Calculated properties

We ran DFT-r2SCAN on ordered Cd0.8Zn0.2O in R3m, rhombohedral (at 300 K) and found that its cutoff frequency for 50% of the phonon heat transport in 100 nm grains is 60 1/cm and its cutoff frequency for 90% of the phonon heat transport in 100 nm grains is 147 1/cm.

We ran DFT-r2SCAN on CdAl2SeS3 in P1, triclinic (at 300 K) and found that its cutoff frequency for 50% of the phonon heat transport in 100 nm grains is 47 1/cm and its cutoff frequency for 90% of the phonon heat transport in 100 nm grains is 138 1/cm.

We ran DFT-r2SCAN on scandium tungsten oxide (Sc2WO6) in P321, trigonal (at 300 K) and found that its cutoff frequency for 50% of the phonon heat transport in 100 nm grains is 59 1/cm and its cutoff frequency for 90% of the phonon heat transport in 100 nm grains is 224 1/cm.

When La3BS6 in Cmc21 (at 600 K) is calculated with DFT-r2SCAN, the cutoff frequency for 50% of the phonon heat transport in 100 nm grains is 39 1/cm and the cutoff frequency for 90% of the phonon heat transport in 100 nm grains is 146 1/cm.

We ran DFT-r2SCAN on ZnScRhO4 in Imma (at 600 K) and found that its cutoff frequency for 50% of the phonon heat transport in 100 nm grains is 90 1/cm and its cutoff frequency for 90% of the phonon heat transport in 100 nm grains is 271 1/cm.

We ran r2SCAN+rVV10 on GeSbS in Pnna, orthorhombic (at 600 K) and found that its cutoff frequency for 50% of the phonon heat transport in 100 nm grains is 32 1/cm and its cutoff frequency for 90% of the phonon heat transport in 100 nm grains is 88 1/cm.

When LS2 (Li2Si2O5) in Ccc2, orthorhombic (at 300 K) is calculated with DFT-r2SCAN, the cutoff frequency for 50% of the phonon heat transport in 100 nm grains is 107 1/cm and the cutoff frequency for 90% of the phonon heat transport in 100 nm grains is 335 1/cm.

When strontium chromium oxide (Sr2Cr3O8) in P-1, triclinic (at 300 K) is calculated with r2SCAN+U, the cutoff frequency for 50% of the phonon heat transport in 100 nm grains is 82 1/cm and the cutoff frequency for 90% of the phonon heat transport in 100 nm grains is 240 1/cm.

When calcium lanthanum tantalum nitride (Ca2LaTaN4) in Pmn21, orthorhombic (at 600 K) is calculated with DFT-r2SCAN, the cutoff frequency for 50% of the phonon heat transport in 100 nm grains is 61 1/cm and the cutoff frequency for 90% of the phonon heat transport in 100 nm grains is 200 1/cm.

When BiMnO(AsO4) in P-1, triclinic (at 300 K) is calculated with r2SCAN+U, the cutoff frequency for 50% of the phonon heat transport in 100 nm grains is 48 1/cm and the cutoff frequency for 90% of the phonon heat transport in 100 nm grains is 191 1/cm.

We ran DFT-r2SCAN on Nb3Sb2Te5 in I-43m, cubic (at 300 K) and found that its cutoff frequency for 50% of the phonon heat transport in 100 nm grains is 65 1/cm and its cutoff frequency for 90% of the phonon heat transport in 100 nm grains is 120 1/cm.

We ran r2SCAN+U on Cr2ReO6 in P42/mnm (at 600 K) and found that its cutoff frequency for 50% of the phonon heat transport in 100 nm grains is 114 1/cm and its cutoff frequency for 90% of the phonon heat transport in 100 nm grains is 320 1/cm.

We ran DFT-r2SCAN on Sr6CaZr(BO3)6 in R-3, rhombohedral (at 300 K) and found that its cutoff frequency for 50% of the phonon heat transport in 100 nm grains is 51 1/cm and its cutoff frequency for 90% of the phonon heat transport in 100 nm grains is 247 1/cm.

We ran DFT-r2SCAN on zirconium selenide (Zr2Se) in Pnnm, orthorhombic (at 300 K) and found that its cutoff frequency for 50% of the phonon heat transport in 100 nm grains is 88 1/cm and its cutoff frequency for 90% of the phonon heat transport in 100 nm grains is 154 1/cm.

When La2Al2GeS8 in Cmc21, orthorhombic (at 600 K) is calculated with DFT-r2SCAN, the cutoff frequency for 50% of the phonon heat transport in 100 nm grains is 41 1/cm and the cutoff frequency for 90% of the phonon heat transport in 100 nm grains is 155 1/cm.

When magnesium manganese gallium selenide (MgMnGa4Se8) in P-4, tetragonal (at 300 K) is calculated with r2SCAN+rVV10, the cutoff frequency for 50% of the phonon heat transport in 100 nm grains is 46 1/cm and the cutoff frequency for 90% of the phonon heat transport in 100 nm grains is 92 1/cm.

When Sr2BiVO6 in Cmc21 (at 300 K) is calculated with DFT-r2SCAN, the cutoff frequency for 50% of the phonon heat transport in 100 nm grains is 49 1/cm and the cutoff frequency for 90% of the phonon heat transport in 100 nm grains is 338 1/cm.

We ran DFT-r2SCAN on magnesium cobalt sulfide (MgCo2S4) in Fd-3m, cubic (at 600 K) and found that its cutoff frequency for 50% of the phonon heat transport in 100 nm grains is 92 1/cm and its cutoff frequency for 90% of the phonon heat transport in 100 nm grains is 251 1/cm.

When gold rhodium sulfide (AuRhS2) in R-3m, rhombohedral (at 300 K) is calculated with DFT-r2SCAN, the cutoff frequency for 50% of the phonon heat transport in 100 nm grains is 106 1/cm and the cutoff frequency for 90% of the phonon heat transport in 100 nm grains is 197 1/cm.

We ran r2SCAN+rVV10 on Ag3VSe3S in R3m (at 300 K) and found that its cutoff frequency for 50% of the phonon heat transport in 100 nm grains is 22 1/cm and its cutoff frequency for 90% of the phonon heat transport in 100 nm grains is 54 1/cm.

We ran DFT-r2SCAN on disodium phosphite (Na2HPO3) in P21/c, monoclinic (at 300 K) and found that its cutoff frequency for 50% of the phonon heat transport in 100 nm grains is 65 1/cm and its cutoff frequency for 90% of the phonon heat transport in 100 nm grains is 157 1/cm.

We ran DFT-r2SCAN on magnesium orthotellurate (Mg3TeO6) in R-3, rhombohedral (at 300 K) and found that its cutoff frequency for 50% of the phonon heat transport in 100 nm grains is 102 1/cm and its cutoff frequency for 90% of the phonon heat transport in 100 nm grains is 254 1/cm.

We ran DFT-r2SCAN on UVSe3 in Pnma (at 300 K) and found that its cutoff frequency for 50% of the phonon heat transport in 100 nm grains is 51 1/cm and its cutoff frequency for 90% of the phonon heat transport in 100 nm grains is 143 1/cm.

We ran DFT-r2SCAN on silver scandium zirconium sulfide (Ag2Sc2ZrS6) in P-31m, trigonal (at 300 K) and found that its cutoff frequency for 50% of the phonon heat transport in 100 nm grains is 148 1/cm and its cutoff frequency for 90% of the phonon heat transport in 100 nm grains is 292 1/cm.

When uranium titanium niobium oxide (UTiNb2O10) in Fddd, orthorhombic (at 300 K) is calculated with DFT-r2SCAN, the cutoff frequency for 50% of the phonon heat transport in 100 nm grains is 75 1/cm and the cutoff frequency for 90% of the phonon heat transport in 100 nm grains is 367 1/cm.

We ran DFT-r2SCAN on yttrium bismuth oxide (YBiO3) in R3c, rhombohedral (at 300 K) and found that its cutoff frequency for 50% of the phonon heat transport in 100 nm grains is 49 1/cm and its cutoff frequency for 90% of the phonon heat transport in 100 nm grains is 187 1/cm.

We ran r2SCAN+rVV10 on BiSiTe3 in P-31m, trigonal (at 600 K) and found that its cutoff frequency for 50% of the phonon heat transport in 100 nm grains is 29 1/cm and its cutoff frequency for 90% of the phonon heat transport in 100 nm grains is 71 1/cm.

When the Sc-Nb-Ni-Sn compound ScNbNi2Sn2 in R3m, rhombohedral (at 600 K) is calculated with DFT-r2SCAN, the cutoff frequency for 50% of the phonon heat transport in 100 nm grains is 85 1/cm and the cutoff frequency for 90% of the phonon heat transport in 100 nm grains is 144 1/cm.

When scandium sesquitelluride (Sc2Te3) in R-3, rhombohedral (at 300 K) is calculated with r2SCAN+rVV10, the cutoff frequency for 50% of the phonon heat transport in 100 nm grains is 47 1/cm and the cutoff frequency for 90% of the phonon heat transport in 100 nm grains is 104 1/cm.

When thallium gadolinium telluride (TlGdTe2) in R-3m, rhombohedral (at 300 K) is calculated with r2SCAN+rVV10, the cutoff frequency for 50% of the phonon heat transport in 100 nm grains is 32 1/cm and the cutoff frequency for 90% of the phonon heat transport in 100 nm grains is 118 1/cm.

When BaPr2ZnO5 in I4/mcm (at 300 K) is calculated with DFT-r2SCAN, the cutoff frequency for 50% of the phonon heat transport in 100 nm grains is 73 1/cm and the cutoff frequency for 90% of the phonon heat transport in 100 nm grains is 243 1/cm.

We ran r2SCAN+rVV10 on ordered MgSe0.75S0.25 in R3m, rhombohedral (at 300 K) and found that its cutoff frequency for 50% of the phonon heat transport in 100 nm grains is 74 1/cm and its cutoff frequency for 90% of the phonon heat transport in 100 nm grains is 136 1/cm.